{"formula": "Fe2P", "sg": "P-62m", "xc": "r²SCAN", "shear modulus G [GPa]": 117, "Young's modulus of elasticity [GPa]": 300}
{"formula": "CrITe", "sg": "P3m1, No. 156", "xc": "r2SCAN+rVV10", "magnitude of the spin contribution to the chromium magnetic moment in the presence of SOC [Bohr magnetons]": 3.20, "magnitude of the spin contribution to the tellurium magnetic moment in the presence of SOC [Bohr magnetons]": 0.23, "net spin magnetisation including spin-orbit coupling [μB per formula unit]": 3.01}
{"formula": "Ir2PtTe6", "sg": "C2/m, No. 12", "xc": "r2SCAN+rVV10", "⟨V_Bader⟩(Pt) [Å3]": 21.2, "⟨V_Bader⟩(Ir) [Å3]": 20.7, "⟨V_Bader⟩(Te) [Å3]": 26.4}
{"formula": "Y4AlSiO8N", "sg": "P21/c", "xc": "r²SCAN", "valence-band separation E_v1 − E_v2 [eV]": 0.00}